Simulation summary

crystal; space group; theory; crystal density [g/cm^3]; ΔE vs. competing phases [meV/atom]; cohesive energy of the solid [eV per atom]; experiment
H-LaBO3; P21/m; r2SCAN meta-GGA; 5.11; 16; 7.03; density = 5.12 g/cm³ (high-temperature monoclinic, X-ray density)